According to r2SCAN+rVV10, MnCrSe4 in P2/m has an energy above hull of 1 meV/atom, a cohesive energy of 3.69 eV/atom, a states at Fermi level of 0.33 per eV per atom, an unenhanced Sommerfeld coefficient of 4.62 mJ/(mol K²) and a density of 5.70 g/cm³.

At the r2SCAN level, AgZr2Sc6 in P-62m shows an energy above hull of 26 meV/atom, a cohesive energy of 4.31 eV/atom, a states at Fermi level of 0.88 per eV per atom, an unenhanced Sommerfeld coefficient of 18.63 mJ/(mol K²) and a density of 4.44 g/cm³.

According to r2SCAN, Sc6CuAl3 in P21/m has an energy above hull of 51 meV/atom, a cohesive energy of 4.22 eV/atom, a states at Fermi level of 0.74 per eV per atom, an unenhanced Sommerfeld coefficient of 17.4 mJ/(mol K²) and a density of 3.44 g/cm³.

According to PBEsol+DMFT, AgRh2Zr2 in P4/mbm has an electronic heat capacity coefficient γ of 8.495 mJ/(mol K²).

At the PBEsol+DMFT level, NiIr8 in I4/mmm shows an electronic heat capacity coefficient γ of 25.407 mJ/(mol K²).

According to r2SCAN, Ga5Au5Ba2 in Amm2 has an energy above hull of 2 meV/atom, a cohesive energy of 3.52 eV/atom, a states at Fermi level of 0.27 per eV per atom, an unenhanced Sommerfeld coefficient of 7.8 mJ/(mol K²), a density of 10.25 g/cm³ and a formation energy with spin-orbit coupling of -0.585 eV/atom.

At the r2SCAN level, La5In3 in I4/mcm shows an energy above hull of 0.0 meV/atom, a cohesive energy of 3.90 eV/atom, a states at Fermi level of 0.79 per eV per atom, an unenhanced Sommerfeld coefficient of 14.88 mJ/(mol K²) and a density of 6.50 g/cm³.

At the r2SCAN with the coupling to phonons level, Y5Si3 in P63/mcm shows a Sommerfeld coefficient γ in r2SCAN, with any correction for spin-orbit coupling of 12.76 mJ/(mol K²). When it is measured, the Sommerfeld coefficient is 22.16 mJ/(mol K²) (low-temperature specific heat).

At the PBEsol+DMFT level, Ni8PdCo3 in C2/m shows an electronic heat capacity coefficient γ of 310.6 mJ/(mol K²).

At the PET-OMAD-S (machine-learned potential) level, GeSi11 in Pmm2 shows a lowest optical phonon at the zone centre (negative if imaginary) of 84.84 cm⁻¹, a mean linear thermal expansion coefficient at 300 K of 1.785 10⁻⁶/K, a mean Grüneisen parameter at 300 K of 0.277, a heat capacity at constant pressure at 300 K of 244.1 J/(mol K) and an entropy at 298.15 K of 258.4 J/(mol K).

At the r2SCAN, harmonic level, ZnHf3O in Cmcm shows a vibrational entropy at 298 K by r2SCAN of 164.5 J/(mol K), a highest phonon at Γ without the LO shift by r2SCAN of 433 cm⁻¹, a most imaginary phonon (negative, or 0 if there is none) by r2SCAN of 0 cm⁻¹, a lowest optical phonon at Γ (negative if imaginary) by r2SCAN of 80 cm⁻¹, a mean phonon frequency by r2SCAN of 186 cm⁻¹ and a zero-point energy by r2SCAN of 34.6 meV per atom.

At the r2SCAN level, Ru5HfSc4 in P4/mmm shows an energy above hull of 4 meV/atom, a cohesive energy of 6.04 eV/atom, a states at Fermi level of 0.59 per eV per atom, an unenhanced Sommerfeld coefficient of 14.0 mJ/(mol K²), a density of 8.75 g/cm³ and a formation energy with spin-orbit coupling of -0.640 eV/atom.

At the r2SCAN level, PtPd3Ca2Si4 in P-4m2 shows an energy above hull of 53 meV/atom, a cohesive energy of 4.90 eV/atom, a states at Fermi level of 0.42 per eV per atom, an unenhanced Sommerfeld coefficient of 9.8 mJ/(mol K²), a density of 6.74 g/cm³ and a formation energy with spin-orbit coupling of -0.813 eV/atom.

According to r2SCAN, Ag3RhHf2 in P4mm has an energy above hull of 98 meV/atom, a cohesive energy of 4.72 eV/atom, a states at Fermi level of 0.38 per eV per atom, an unenhanced Sommerfeld coefficient of 5.46 mJ/(mol K²), a density of 12.19 g/cm³ and a formation energy with spin-orbit coupling of -0.257 eV/atom.

According to r2SCAN, CuPt2Ba in R3m has an energy above hull of 101 meV/atom, a cohesive energy of 4.88 eV/atom, a states at Fermi level of 0.72 per eV per atom, an unenhanced Sommerfeld coefficient of 6.76 mJ/(mol K²), a density of 10.49 g/cm³ and a formation energy with spin-orbit coupling of -0.539 eV/atom.

According to r2SCAN+rVV10, IrAg2F8 in C2/m has an energy above hull of 42 meV/atom, a cohesive energy of 3.41 eV/atom, a states at Fermi level of 0.44 per eV per atom, an unenhanced Sommerfeld coefficient of 11.6 mJ/(mol K²), a density of 6.04 g/cm³ and a formation energy with spin-orbit coupling of -1.508 eV/atom.

According to PBEsol+DMFT, HfMo3N4 in Pm-3m (on the lattice of HfTi3N4) has an electronic heat capacity coefficient γ of 15.792 mJ/(mol K²).

At the r2SCAN level, SrB2S4 in R-3 shows a vibrational entropy (50 K) of 28.0 J/(mol K), a vibrational entropy (100 K) of 70.0 J/(mol K), a vibrational entropy (200 K) of 136.5 J/(mol K), a vibrational entropy (298 K) of 186.2 J/(mol K), a vibrational entropy (600 K) of 289.8 J/(mol K) and a vibrational entropy (1000 K) of 374.5 J/(mol K).

At the r2SCAN+rVV10 level, GaCuI3Br in P1 shows an isochoric heat capacity (50 K) of 81.6 J/(mol K), an isochoric heat capacity (100 K) of 119.4 J/(mol K), an isochoric heat capacity (200 K) of 140.4 J/(mol K), an isochoric heat capacity (298 K) of 145.2 J/(mol K), an isochoric heat capacity (600 K) of 148.8 J/(mol K) and an isochoric heat capacity (1000 K) of 149.4 J/(mol K).

At the r2SCAN+rVV10 level, KTl3Np2Te6 in C2/m shows a cohesive energy of 3.59 eV/atom, a states at Fermi level of 0.36 per eV per atom, an unenhanced Sommerfeld coefficient of 10.2 mJ/(mol K²), a density of 7.33 g/cm³ and a formation energy with spin-orbit coupling of -0.803 eV/atom.

According to r2SCAN, harmonic, at constant volume, BaNa2O in I4/mmm has a harmonic heat capacity at 298 K by r2SCAN of 96.0 J/(mol K).

At the PBEsol level, VAu3Te4 in P-43m shows a lowest optical phonon at the zone centre (negative if imaginary) of 35.45 cm⁻¹, a mean Grüneisen parameter at 300 K of 0.427, a heat capacity at constant pressure at 300 K of 193.12 J/(mol K), an entropy at 298.15 K of 360.32 J/(mol K) and a birefringence (extraordinary less ordinary index) of 0.000.

According to PBEsol+DMFT, NbHfS4 in P2/m has an electronic heat capacity coefficient γ of 6.756 mJ/(mol K²).

At the r2SCAN level, In2Ag9Ca in R-3m shows an energy above hull of 78 meV/atom, a cohesive energy of 2.80 eV/atom, a states at Fermi level of 0.29 per eV per atom, an unenhanced Sommerfeld coefficient of 8.2 mJ/(mol K²) and a density of 8.48 g/cm³.